r2SCAN gives monoclinic Ca<sub>2</sub>BiSbO<sub>6</sub> (space group P2<sub>1</sub>/m) an electron mass (at 12° from [10−1]) of 0.42 m_e, an electron mass (at 14° from [101]) of 0.66 m_e and an electron mass (along b) of 0.93 m_e. r²SCAN+rVV10 gives triclinic C<sub>26</sub>H<sub>40</sub>P<sub>2</sub> (space group P-1) an electron mass (at 4° from a) of 2.3 m_e and an electron mass (at 5° from the normal to the ac plane) of 3.9 m_e. r2SCAN gives Sr2MgPaS5 (space group Cmc21) an electron mass (along c) of 0.70 m_e, an electron mass (along a) of 1.9 m_e and an electron mass (along b) of 2.6 m_e. r²SCAN+rVV10 predicts that monoclinic Al(OH)<sub>2</sub>At·2H<sub>2</sub>O (space group C2/c) has an electron mass (at 6° from [10−1]) of 0.33 m_e, an electron mass (at 26° from the normal to the ab plane) of 0.36 m_e and an electron mass (along b) of 0.37 m_e. r²SCAN+rVV10 gives monoclinic Ca<sub>2</sub>LaPaBi<sub>4</sub> (space group P2/m) an electron mass (along b) of 2.1 m_e, an electron mass (at 6° from [101]) of 2.8 m_e and an electron mass (at 5° from [10−1]) of 14 m_e. r²SCAN+rVV10 gives triclinic C<sub>12</sub>H<sub>10</sub>Eu<sub>2</sub>O<sub>16</sub> (space group P-1) an electron mass (at 15° from the normal to the ac plane) of 18 m_e. r2SCAN gives rhombohedral KLi<sub>6</sub>TaO<sub>6</sub> (space group R-3m) an electron mass (in the ab plane) of 4.9 m_e and an electron mass (along c) of 3.6 m_e. r2SCAN predicts that monoclinic Cs<sub>2</sub>Zn<sub>4</sub>V<sub>4</sub>O<sub>15</sub> (space group C2/c) has an electron mass (along b) of 7.7 m_e. r²SCAN+U predicts that monoclinic LiFeWO<sub>4</sub>Cl (space group P2<sub>1</sub>/m) has an electron mass (along b) of 2.6 m_e and an electron mass (along c) of 2.9 m_e. r²SCAN+rVV10 gives monoclinic Ba<sub>5</sub>TeS<sub>4</sub> (space group C2/m) an electron mass (at 7° from [10−1]) of 0.45 m_e and an electron mass (across that direction) of 0.43 m_e. r²SCAN+rVV10 gives monoclinic CsBeBr<sub>3</sub> (space group C2/m) an electron mass (at 5° from [101]) of 0.34 m_e and an electron mass (across that direction) of 0.36 m_e. r²SCAN+rVV10 predicts that tetragonal NbOF<sub>3</sub> (niobium oxide trifluoride) (space group P4<sub>2</sub>/mnm) has an electron mass (in the ab plane) of 9.1 m_e and an electron mass (along c) of 0.38 m_e. r²SCAN+rVV10 gives orthorhombic NbRhS<sub>4</sub> (space group Pmn2<sub>1</sub>) an electron mass (along a) of 0.56 m_e, an electron mass (along b) of 4.7 m_e and an electron mass (along c) of 7.0 m_e. r2SCAN gives Nd2W2O9 (space group P21/c) an electron mass (along c) of 1.6 m_e, an electron mass (normal to the bc plane) of 14 m_e and an electron mass (along b) of 20 m_e. r2SCAN gives monoclinic KBCF<sub>6</sub> (space group P2<sub>1</sub>/c) an electron mass (at 13° from the normal to the bc plane) of 0.94 m_e and an electron mass (across that direction) of 1.0 m_e. r2SCAN predicts that BaCu(PO4)F (space group P212121) has an electron mass (along b) of 8.3 m_e.